formula & symmetry & method & result \\
\hline
Li$_2$ZnCl$_4$ (lithium zinc chloride) & P-42m & GGA-PBEsol & unit-cell volume 157.2 Å³; number of atoms in the cell 7; volume per atom 22.45 Å³ \\
La3N2S & P-3m1 & MACE-MPA-0 (machine-learned potential) & unit-cell volume (Z = 1) 124.8 Å³; volume per atom 20.80 Å³ \\
HfRhCoGa & F-43m & GGA-PBEsol & unit-cell volume (Z = 4) 226.2 Å³; volume per atom 14.14 Å³ \\
Nb$_4$N$_3$ & Cmmm & PET-OMAD-S (machine-learned potential) & unit-cell volume (14 atoms) 162.7 Å³; volume per atom 11.62 Å³ \\
Li2MgSnSe4 & P2/m & GGA-PBEsol & unit-cell volume (8 atoms) 163.5 Å³; volume per atom 20.44 Å³ \\
HfSiC$_2$ & P6$_3$mc & PET-OMat-S+D3(BJ) (machine-learned potential) & unit-cell volume 104.5 Å³; number of formula units Z 2; volume per atom 13.06 Å³ \\
B3 beryllium monosulfide & - & r²SCAN & unit-cell volume 115.4 Å³; number of formula units Z 4; volume per atom 14.43 Å³ \\
La2Mg3Al & P63/mmc & r²SCAN & unit-cell volume (Z = 2) 317.8 Å³; volume per atom 26.48 Å³ \\